TiO2-II (Pbcn, orthorhombic) / r2SCAN meta-GGA / share of the positive part of the expansion at 300 K that modes with a negative Grüneisen parameter cancel, by r2SCAN 1 % / mean linear thermal expansion at 300 K in the full quasi-harmonic approximation by r2SCAN 6.6 10⁻⁶/K / thermal pressure coefficient from 300 to 1000 K by r2SCAN 5.23 MPa/K [experiment: TiO2 (phase not stated): linear thermal expansion coefficient 9.2 10⁻⁶/K]
orthorhombic ErNi5B2 (Immm, orthorhombic) / r2SCAN meta-GGA / share of the positive part of the expansion at 300 K that modes with a negative Grüneisen parameter cancel, by r2SCAN 0.00 % / mean linear thermal expansion at 300 K in the full quasi-harmonic approximation by r2SCAN 10.6 10⁻⁶/K